Crystal; Space group; System; Method; Remark; Result
KGaH4; Pnma, orthorhombic; small hole polaron; r2SCAN meta-GGA; -; "energy gain of the trapped state over the delocalized state 1.75 eV; trap level above the valence band edge 4.42 eV; strain energy of the distorted lattice 2.67 eV"
Zr3SiO8; I-42m; self-trapped hole; r2SCAN meta-GGA; -; "energy gain of the trapped state over the delocalized state 0.48 eV; trap level above the valence band edge 1.40 eV; strain energy of the distorted lattice 0.92 eV; activation energy for hopping 0.19 eV"
CaGeO3; I41/a; self-trapped electron; r2SCAN meta-GGA; -; "energy gain of the trapped state over the delocalized state 0.09 eV; energy level below the conduction band minimum 1.53 eV; strain energy of the distorted lattice 1.44 eV"
Ca5ZnO6; C2/m, monoclinic; electron trapped by its own lattice distortion; r2SCAN meta-GGA; -; "energy gain of the trapped state over the delocalized state 0.45 eV; energy level below the conduction band minimum 2.07 eV; strain energy of the distorted lattice 1.62 eV"
hexagonal RbMgF3; P63/mmc; self-trapped hole; r2SCAN meta-GGA; -; "energy gain of the trapped state over the delocalized state 1.78 eV; trap level above the valence band edge 4.28 eV; strain energy of the distorted lattice 2.50 eV"
γ-TeO2; -; electron trapped by its own lattice distortion; r2SCAN meta-GGA; -; "energy gain of the trapped state over the delocalized state 0.62 eV; energy level below the conduction band minimum 2.09 eV; strain energy of the distorted lattice 1.47 eV; activation energy for hopping 0.36 eV"
ordered WSe0.5S1.5; Pm, monoclinic; electron trapped by its own lattice distortion; r²SCAN+rVV10; no self-trapped carrier was found; energy gain of the trapped state over the delocalized state 0.00 eV
AgCdInS3; Cm, monoclinic; electron trapped by its own lattice distortion; r²SCAN+rVV10; no self-trapped carrier was found; energy gain of the trapped state over the delocalized state 0.00 eV